DFT results

## TlCuHfSe3 (Cmcm), at 300 K
r2SCAN results
median v_g (heat carriers, highest-κ direction): 1.5 km s⁻¹
τ_median of heat carriers along the axis of largest κ: 2.2 ps

## Rb2Tl2PbCl6 (C2/m)
HSE06 results
calculated band-gap energy: 4.17 eV

## In3Al2Sb4As (#44)
r2SCAN results
V/N: 31.3 Å^3/atom

## Mg4Ir2InGe (P-6m2)
r2SCAN results
DOS(E_F): 0.57 per eV per atom